| Formula | Symmetry | Method | States at the Fermi level per eV per atom of its element (V 3d) | States at the Fermi level per eV per atom of its element (Te 5s) | States at the Fermi level per eV per atom of its element (Te 5p) |
|---|---|---|---|---|---|
| 2H-VTe₂ | P6₃/mmc | r²SCAN+rVV10 | 0.76 | 0.006 | 0.13 |